Task: estimate the r2SCAN meta-GGA result for RbGeIO6 (P312) (calculated at 600 K).
Answer: median group velocity of heat-carrying phonons along the direction of lowest thermal conductivity 1.7 km/s and median phonon lifetime (heat-carrying modes, minimum-κ direction) 5.3 ps

Q: What does r2SCAN meta-GGA give for CuAlSeS (I212121) (calculated at 300 K)?
A: The median MFP of heat-carrying phonons is 140 nm, the median speed of heat-carrying phonons is 2.6 km/s and the median heat-carrier lifetime is 51 ps.

Q: What does r2SCAN meta-GGA give for a crystalline CuTc/a-HfO2 stack, interfacial oxygen 2 nm⁻² (remark: a learned potential made the glass; this method failed its lab check)?
A: The effective work function is 4.653 eV.

Task: estimate the CHGNet 0.3.0 (machine-learned potential) result for 9R perovskite barium metasilicate ((0001) plane strained biaxially by +1.5%).
Answer: volume 13 A^3/atom

Task: estimate the a model fitted to full electron-phonon transport (PBEsol, on bands fitted to HSE06's, with spin-orbit coupling) result for CdBe5Se6 (P-4m2) (carriers: holes).
Answer: p-type PF_max (averaged over directions, model fitted to full electron-phonon matrix elements) 5.8 μW/(cm K²)

Task: estimate the r2SCAN meta-GGA result for LiBaScS3 (Cmcm).
Answer: energy separation between the two highest valence bands 0.01 eV

Q: What does HSE06 with spin–orbit coupling give for ZnWN2 (P63/mmc)?
A: The intrinsic thermopower at 600 K with a scattering rate proportional to the density of states is 476 uV/K and the intrinsic thermopower at 900 K with a scattering rate proportional to the density of states is 342 uV/K.

Measurements on Y3Ga5O12 (Ia-3d) find an electronic permittivity of 3.72 (garnet).
Task: estimate the RPBE result for Y3Ga5O12 (yttrium gallium garnet) (Ia-3d).
Answer: electronic part of the relative permittivity (εel) 4.18

Q: What does r2SCAN+rVV10 give for Fm-3m tantalum nitride (100) deposited on P63/mmc magnesium (10-10)?
A: The ideal work of separation (W_sep) is 1.59 J/m2, the shortest interatomic distance across the interface is 2.09 Å and the Φ(TaN) − Φ(Mg) is -0.515 eV.

Q: What does r2SCAN+U give for Mn2FeTaO6 (R3)?
A: The magnitude of ms(Mn) with SOC is 4.15 μ_B and the magnitude of ms(Fe) with SOC is 3.94 μ_B.

Task: estimate the MACE-MPA-0 (machine-learned potential) result for Ni3Sn2Sb (Cmcm) (remark: without LO-TO splitting).
Answer: highest optical phonon frequency at Γ 250 cm-1

Task: estimate the HSE06 hybrid DFT result for Y2ZnPt3 (R-3m) (remark: without LO-TO splitting).
Answer: highest optical phonon frequency at Γ 246 cm-1

Task: estimate the GGA-PBEsol result for Ta3Ag2 (Fmmm) (remark: doubtful: it relaxed to a cell whose proportions differ from the given one's by over 8%).
Answer: bulk modulus B0 181 GPa

Task: estimate the HSE06 hybrid DFT result for Au2GaTe3 (Cc).
Answer: bandgap calculated with spin–orbit coupling (SOC) 0.00 eV

Q: What does r2SCAN+rVV10 give for B1 magnesium telluride?
A: The energy separation between the two highest valence bands is 0.00 eV.

Task: estimate the HSE06 hybrid DFT result for MgGaRhO4 (P4122).
Answer: computed minimum vertical gap between the valence and conduction bands 3.73 eV and bandgap calculated with spin–orbit coupling (SOC) 3.72 eV

Task: estimate the r2SCAN meta-GGA result for CoMnFeCrN4 (Pmma).
Answer: magnetic moment per atom 0.8 Bohr magnetons per atom

Task: estimate the r2SCAN meta-GGA result for Cd2Nb2O7 (cadmium pyroniobate) (Ima2).
Answer: formation enthalpy -2.4 eV/atom

Task: estimate the r2SCAN meta-GGA result for Ca2IrO4 (Pbca).
Answer: mh* along b 1.1 m_e, hole effective mass along the a axis 1.5 m_e and effective mass of holes in the c direction 14 m_e

Task: estimate the r2SCAN+rVV10 result for CNS2F5 (P-1).
Answer: E_above_hull 324 meV per atom, cohesive energy (E_coh) 3.63 eV/atom and ρ_calc 2.37 g/cm3

Q: What does r2SCAN meta-GGA give for ZrAl4C4 (P-3m1)?
A: The ρ_calc is 3.86 g/cm3, the energy relative to competing phases is 20 meV per atom, the cohesive energy (E_coh) is 6.00 eV/atom and the density of states at the Fermi level is 0.08 per eV per atom.

Task: estimate the r2SCAN+rVV10 shifted to the HSE06 gap result for FrTl2NbS4 (I-42m).
Answer: refractive index n (λ → ∞) 2.40, electronic part of the relative permittivity (εel) 5.74, refractive index at a wavelength of 589 nm 2.57, birefringence in the long-wavelength limit 0.222, double refraction for 589 nm light 0.286 and Abbe number 10

Task: estimate the HSE06 hybrid DFT result for Hf4CrC2N3 (I4mm) (remark: not the ground state; doubtful: it includes the strain energy of another functional's geometry).
Answer: formation enthalpy -1.2 eV/atom

Task: estimate the r2SCAN meta-GGA result for WMoO6 (Amm2).
Answer: EFG Vzz (W) -18.0 ×10²¹ V/m², W quadrupolar asymmetry parameter ηQ 0.79, EFG Vzz (Mo) -8.57 ×10²¹ V/m², Mo quadrupolar asymmetry parameter ηQ 0.80, size of the Mo NMR quadrupolar coupling CQ 4.56 MHz and highest Mo NQR frequency 1.25 MHz

Task: estimate the r2SCAN meta-GGA result for Hf2N2Te (C2/c).
Answer: volume 19 A^3/atom

Task: estimate the r2SCAN meta-GGA result for GeAt4O12 (P-1).
Answer: formation enthalpy -0.5 eV/atom

Q: What does r2SCAN+U give for Ba3Fe2TiO9 (P63mc) (calculated at 600 K)?
A: The frequency at 50% cumulative lattice thermal conductivity is 59 cm-1 and the frequency at 90% cumulative lattice thermal conductivity is 250 cm-1.

Q: What does HSEsol+SOC give for Ca2Mg3La (P4/mmm)?
A: The computed band gap is 0.0 eV.

Task: estimate the PBEsol+D3 result for BaCaSbH (P63mc).
Answer: volume 31 A^3/atom

Task: estimate the r2SCAN meta-GGA result for Th6C3N2H (C2/m).
Answer: distance between the nearest thorium and carbon atoms 2.54 Å, distance between the nearest thorium and nitrogen atoms 2.61 Å and distance between the nearest thorium and hydrogen atoms 2.70 Å

Task: estimate the r2SCAN meta-GGA result for Sr2MgAu3Al4 (P-4m2).
Answer: free-carrier plasma frequency 4.92 eV, √⟨v_F²⟩ 6.62 ×10⁵ m/s, product of electrical resistivity ρ and carrier mean free path λ 13.7 ×10⁻¹⁶ Ω m², lowest free-carrier plasma energy 3.56 eV, largest principal plasma frequency 5.48 eV and electrical resistivity times electron mean free path (ρ·λ) for transport along the best axis 11.0 ×10⁻¹⁶ Ω m²

Q: What does r2SCAN meta-GGA give for La2Cu2SnGe (P-6m2)?
A: The N_4p(EF) of Ge in states/(eV·Ge atom) is 0.094.